formula & space group & functional & result \\
\hline
V6TeSe & #200 & DFT (PBEsol) & unit cell volume 108.1 Å³; number of formula units Z 1 \\
antiperovskite Y3InC & - & DFT (PBEsol) & unit cell volume (5 atoms) 115.1 Å³; volume per atom 23.03 Å³ \\